Compound & Symmetry & System & Theory & Remark & Result \\
\hline
monoclinic xenon(II) fluoride nitrate & No. 14 & - & r2SCAN+rVV10 & - & distance to the next valence band 0.00 eV \\
(110) monoclinic dipotassium dodecafluorododecaborate surface & No. 15 & outermost layer 2 F (out of 3 F), subsurface a half-occupied layer of K, F (out of 3 F) and 2 B, from the bulk band edges & r2SCAN & - & surface ionization energy 6.43 eV \\
tetragonal FeIr & No. 141 & - & r2SCAN & - & mean Bader basin volume (Fe) 9.7 Å³; mean Bader basin volume (Ir) 16.8 Å³ \\
distorted antiperovskite Ca$_3$AsN & - & Se on the As site (Se$_{As}$) & HSE06 & further charges may be stable & transition level above valence band (+1/0) 1.70 eV; transition level below conduction band (+1/0) 0.00 eV \\
orthorhombic ScFe$_6$Al$_6$ & No. 71 & - & r2SCAN & - & bulk modulus 128 GPa \\
orthorhombic Cu$_2$ZnSnSe$_2$S$_2$ & No. 42 & - & GW (G0W0 from HSE06) & - & quasiparticle weight at valence top 0.75; quasiparticle weight at conduction bottom 0.79 \\
monoclinic (NH$_4$)$_2$Mn(SO$_4$)F$_3$ & No. 14 & - & r2SCAN+U+rVV10 & - & nearest neighbours (N–H) 1.02 Å; nearest neighbours (S–O) 1.46 Å; nearest neighbours (Mn–F) 1.80 Å; nearest neighbours (H–F) 1.91 Å \\
tetragonal RbSrSb & No. 129 & - & PBEsol & doubtful & mean electronic relative permittivity 6.259; long-wavelength refractive index (mean over directions) 2.502 \\
pyrite-type GeN$_2$ & - & conduction electrons & HSE06 with spin–orbit coupling & - & Seebeck coefficient at 300 K (doping 1e+18 per cm³) -589 μV/K; Seebeck coefficient at 300 K (doping 1e+19 per cm³) -392 μV/K; Seebeck coefficient at 300 K (doping 1e+20 per cm³) -202 μV/K; Seebeck coefficient at 300 K (doping 1e+21 per cm³) -64 μV/K \\
monoclinic zirconium(IV) oxide & - & Ge on the Zr site (Ge$_{Zr}$) & HSE06 & - & net spin moment (charge +1) 1 μB; net spin moment (charge 0) 0 μB; net spin moment (charge -2) 0 μB \\
rhombohedral SrPdSn$_2$ & No. 166 & - & r2SCAN & - & elastic constant (C11) 118 GPa; elastic constant (C12) 47.7 GPa; elastic constant (C13) 35.5 GPa; elastic constant (C33) 62.7 GPa; elastic constant (C44) 31.8 GPa; elastic constant (C14) 19.2 GPa \\
(101) orthorhombic Ba$_2$Pt$_2$Ag surface & No. 71 & outermost layer a half-occupied layer of Ag, subsurface Ba & r2SCAN & - & surface energy 0.66 J/m² \\
hexagonal LaAlBi$_2$ & No. 191 & - & r2SCAN+rVV10 & - & states at the Fermi level 0.26 per eV per atom \\
triclinic KScHBP$_2$O$_9$ & No. 2 & - & r2SCAN & - & nearest neighbours (H–O) 0.97 Å; nearest neighbours (B–O) 1.45 Å; nearest neighbours (P–O) 1.51 Å; nearest neighbours (Sc–O) 2.06 Å; nearest neighbours (K–O) 2.82 Å \\
monoclinic trinickel tetraselenide & - & - & r2SCAN & - & elastic constant (C44) 36.5 GPa; elastic constant (C55) 33.7 GPa; elastic constant (C66) 35.6 GPa; elastic constant (C15) -6.9 GPa; elastic constant (C25) -1.0 GPa; elastic constant (C35) -10.6 GPa \\
monoclinic KTlSiS$_3$ & No. 12 & - & HSE06 & - & calculated least direct gap 3.34 eV; calculated band gap with spin-orbit coupling 2.88 eV; calculated least direct gap with spin-orbit coupling 3.15 eV \\
Mo2SeS3 & P3m1 & at 600 K & r2SCAN+rVV10 & - & lattice thermal conductivity within one 100 nm grain (a) 23 W/(m K); lattice thermal conductivity within one 100 nm grain (b) 23 W/(m K); lattice thermal conductivity within one 100 nm grain (c) 0.38 W/(m K) \\
rhombohedral La$_2$TeH$_4$ & No. 166 & neutral Te monovacancy (V$_{Te}$), 49-atom supercell & PBE0 & - & calculated widest gap near the Fermi level 1.768 eV; calculated gap between filled and empty levels 1.368 eV \\
hexagonal Ti$_3$Rh$_2$Zn$_3$ & No. 189 & - & r2SCAN & - & colour CIELAB (L*) 80; colour CIELAB (a*) 4; colour CIELAB (b*) 5; colour CIELAB (C*) 6 \\
half-Heusler yttrium platinum antimonide & - & - & r2SCAN+rVV10 & - & shear modulus 54 GPa; Young's modulus 140 GPa \\
film of orthorhombic NbB(001) on hexagonal Al$_5$C$_3$N(0001) & - & - & r2SCAN+rVV10 & this method failed a lab check: work of separation & work of separation 2.03 J/m² \\
ZrCuSiAs-type LaZnAsO & - & evaluated at temperature T = 600 K & r2SCAN & - & median free path (heat carriers) 9.2 nm; median speed (heat carriers) 2.4 km/s; median lifetime (heat carriers) 4.7 ps \\
tetragonal V$_5$MnFe$_4$ & No. 123 & +3% equibiaxial strain in (001), other strain components zero & PBEsol & - & mean distance to the nearest neighbour 2.503 Å; shortest distance from Fe to its first shell of neighbours 2.501 Å; longest distance from Fe to its first shell of neighbours 2.514 Å \\
Pd9AgBi2 & P4/mmm & - & r2SCAN & - & plasma frequency 2.73 eV; rms Fermi velocity 2.85 ×10⁵ m/s; resistivity times mean free path 22.5 ×10⁻¹⁶ Ω m²; lowest plasma frequency 2.65 eV; highest plasma frequency 2.77 eV; resistivity times mean free path along best axis 21.8 ×10⁻¹⁶ Ω m² \\